DFT results

[r2SCAN+U] GdV0.25Fe0.75O3 (space group No. 62), statistically disordered mixed crystal: mean sizes of spin moments in atomic spheres (Gd) = 6.85 μB, mean sizes of spin moments in atomic spheres (Fe) = 3.93 μB, mean sizes of spin moments in atomic spheres (V) = 1.43 μB
[DFT-r2SCAN] Fe0.25Mn0.75Si (space group No. 198), statistically disordered mixed crystal: mean sizes of spin moments in atomic spheres (Fe) = 1.43 μB, mean sizes of spin moments in atomic spheres (Mn) = 2.13 μB, mean sizes of spin moments in atomic spheres (Si) = 0.11 μB
[r2SCAN+U] Ca0.875Sr0.125V4O9 (space group No. 85), statistically disordered mixed crystal: mean sizes of spin moments in atomic spheres (V) = 0.70 μB
[r2SCAN+U] Ti0.5In1.5O3 (space group No. 15), statistically disordered mixed crystal: mean sizes of spin moments in atomic spheres (Ti) = 0.57 μB
[r2SCAN+U] Ni1.5Mg0.5GeO4 (space group No. 227), statistically disordered mixed crystal: mean sizes of spin moments in atomic spheres (Ni) = 1.70 μB, mean sizes of spin moments in atomic spheres (O) = 0.05 μB
[r2SCAN+U] CaV0.25Sc1.75O4 (space group No. 14), statistically disordered mixed crystal: mean sizes of spin moments in atomic spheres (V) = 1.53 μB
[DFT-r2SCAN] Ca0.5Sr3.5IrO6 (space group No. 167), statistically disordered mixed crystal: mean sizes of spin moments in atomic spheres (Ir) = 0.46 μB, mean sizes of spin moments in atomic spheres (O) = 0.05 μB
[r2SCAN+U] Sr2V0.25Ti0.75O4 (space group No. 139), statistically disordered mixed crystal: mean sizes of spin moments in atomic spheres (V) = 0.76 μB
[r2SCAN+U] LuNi0.25Fe0.75O3 (space group Pnma), random alloy: mean sizes of spin moments in atomic spheres (Fe) = 3.90 μB, mean sizes of spin moments in atomic spheres (Ni) = 0.87 μB